At the r²SCAN + spin-orbit coupling level, C₄N₅S₃Cl₃ (space group P2₁/m) shows a SOC-corrected r2SCAN band gap of 1.65 eV. According to r²SCAN with HSE06 band edges, a native O interstitial in BaAl₄O₇ (space group Pnma) (in the growth that favours it most) (remark: further charges may be stable) has a defect formation energy ΔH_D,q (q = 0, E_F = E_V) of 2.43 eV, a defect formation energy ΔH_D,q (q = -1, E_F = E_V) of 5.03 eV and a defect formation energy ΔH_D,q (q = -2, E_F = E_V) of 7.76 eV. At the r2SCAN level, BaPtAgIn (space group R3m) shows an enthalpy of formation of -0.58 eV per atom. At the r²SCAN + spin-orbit coupling level, FePd₄In (space group C2/m) shows a MAE density of 0.26 MJ/m³, a MAE of 0.15 meV per magnetic atom, a magnetocrystalline anisotropy field μ₀H_A of 1.4 T, a magnetic hardness parameter of 1.22, an upper limit of the energy product of 43 kJ/m³ and a net spin magnetization of 0.47 T. At the r²SCAN+rVV10 level, YbBr₂ (space group Pbca) shows a Pugh's ratio B/G of 1.99, a P-wave velocity V_P of 2.94 km/s, a transverse elastic wave velocity v_t of 1.61 km/s, a mean sound speed of 1.80 km/s, a T_Debye of 175 K and a κ_min of 0.37 W m⁻¹ K⁻¹. According to r²SCAN+rVV10, the HgGeS(001) surface (space group P2₁/m) (remark: the crystal distorts in a learned potential) has a depth of the conduction band minimum below the vacuum level in semilocal DFT of 4.42 eV and a semilocal ionisation potential IP = E_vac − E_V of 4.89 eV. At the r2SCAN level, ordered In₀.₅Al₀.₅Sb (space group C222) shows a density of 6.258 g/cc, a mean nearest-neighbor separation of 2.878 angstrom, a unit-cell parameter a of 3.173 angstrom, a lattice constant b of 7.921 angstrom, a c-axis lattice parameter of 8.135 angstrom and an avg. NN distance at the Al site (6 neighbors) of 2.928 angstrom. According to r2SCAN, Ca₈Mg₂In (space group Imm2) has a 3d-projected local density of states at the Fermi level per eV per calcium atom of 0.75, a 5s-projected local density of states at the Fermi level per eV per indium atom of 0.008 and a 5p-projected local density of states at the Fermi level per eV per indium atom of 0.74. According to HSE06, Ba2AgScO4 (space group P4/mmm) has a computed energy band gap of 3.16 eV. At the r2SCAN level, Mo2FePt (space group P4/mmm) shows a mean combined spin moment of each Fe atom and the polarization it induces of 1.83 Bohr magnetons. According to r²SCAN+rVV10 with HSE06 band edges, an In vacancy in BiInTe₂ (space group R3m) (remark: The perfect crystal gains by a distortion that a defect or a carrier set off in another calculation, so it is probably unstable at 0 K, and these numbers are for the undistorted form; Its formation energy is below zero at every Fermi level, so either the crystal takes up this defect in bulk, or a competing phase that would limit it isn't listed) has a transition level ε(0/−) measured from the VBM of 0.00 eV and a transition level ε(0/−) measured down from the CBM of 0.15 eV. At the r²SCAN+U level, CsRb₂Mo₃F₁₂ (space group R3̄m) shows a convex hull distance ΔE_hull of 28 meV per atom and a density of 4.01 g/cc. According to r2SCAN, TbAl3(BO3)4 (space group R32) (remark: signs depend on the cell's orientation) has a SHG coefficient d11 of 1.85 pm/V. At the r2SCAN level, Zn2SnSiAs4 (space group I-4) shows a k²_max (thickness-shear mode) of 0.1 %, a maximum e_31,f of a clamped film of 0.11 C/m² and a highest figure of merit for piezoelectric energy harvesting of 0.1 GPa. At the r²SCAN+rVV10 shifted to the HSE06 gap level, RbGe₃As₃ (space group Pnma) shows a refractive index along the a axis at 589 nm of 3.85, a refractive index at 589 nm for light polarized along b of 4.41 and a refractive index at 589 nm for light polarized along c of 3.60. According to LDA, Zr3S2Se4 (space group P-3m1) (remark: without LO-TO splitting) has a highest optical phonon frequency at Γ of 328 cm-1. According to r²SCAN with HSE06 band edges, a Eu-for-Sr substitution in BaSr₂MgSi₂O₈ (space group P3̄m1) (remark: Its formation energy is below zero at every Fermi level, so either the crystal takes up this defect in bulk, or a competing phase that would limit it isn't listed) has a N_unpaired (q = +1) of 6 and a N_unpaired (q = 0) of 7. According to r²SCAN+rVV10, amorphous SbTeSe (atomic ratio Sb:Te:Se = 36:42:22) (remark: a learned potential made the glass) has a harmonic specific heat at 500 K of 0.215 J g⁻¹ K⁻¹ and a harmonic specific heat at 600 K of 0.216 J g⁻¹ K⁻¹. According to r2SCAN, the SrCu₂GeS₄(0001) surface (space group P3₂21) (top layer a half-occupied layer of Sr, then S) has an average surface energy of 0.57 J m⁻² and an average isotropic surface stress (positive = tensile) of 0.4 N/m. Experiment gives CdTe (F-43m) a formation enthalpy of -92.5 kJ/mol (single crystal, 298 K). According to r²SCAN+rVV10, CdTe (space group Pm3̄n) has an enthalpy of formation of -0.36 eV per atom. According to r²SCAN+rVV10, C₂₀H₁₃BrO₂S (space group P1̄) has a shortest C–H distance of 1.08 angstrom, a shortest C–O distance of 1.36 angstrom, a distance between nearest carbon atoms of 1.38 angstrom, a shortest O–S distance of 1.49 angstrom and a shortest C–Br distance of 1.90 angstrom. At the r²SCAN+rVV10 level, Ge2S3 (space group Pnma) shows a computed energy band gap of 0.53 eV. According to r²SCAN+rVV10, Fm-3m Au(110) on F-43m GaAs(110) (remark: this method failed a lab check: work of separation) has a separation work of 1.32 J m⁻². According to r2SCAN, Zr₅FeRu₄ (space group P4/mmm) has a d ln μ/d ln V of the magnetic moment μ of 2.94 and an inverse volume compressibility of 178 GPa.